Simulation summary

r²SCAN+rVV10 with HSE06 band edges predicts that Ti on Zn's site in ZnTe (F-43m) has a transition level above valence band (+2/+1) of 0.15 eV, a transition level below conduction band (+2/+1) of 2.17 eV, a transition level above valence band (+1/0) of 0.77 eV and a transition level below conduction band (+1/0) of 1.55 eV.
r2SCAN predicts that a (110)-oriented surface of cubic IrGa2 (Fm-3m, No. 225) has a work function of 4.61 eV.